- Na2MgSiO4 in Pc, No. 7: DFT-r2SCAN total magnetic moment 0.00 μB/formula unit
- Ba3In2O6 in I4/mmm, No. 139: DFT-PBE magnetic moment 0.00 μB/formula unit
- ScNiGa3 in Pm-3m, No. 221: DFT-r2SCAN net magnetic moment 0.00 μB per formula unit
- CrFe2 in P-3m1: RPBE total spin moment 3.68 μB per formula unit
- K6MgCl8 in Fm-3m, No. 225: DFT-r2SCAN total magnetic moment 0.00 μB/formula unit
- Ba2IrCoCd4 in Amm2: DFT-r2SCAN (remark: another spin order may be lower) magnetic moment 1.54 μB/formula unit
- Ag3BiTe4 in C2/m, No. 12: r2SCANh magnetic moment per formula unit 0.00 μB
- Tl2Ag2SnTe4 in Ibam: r2SCAN+rVV10 magnetic moment per formula unit 0.00 μB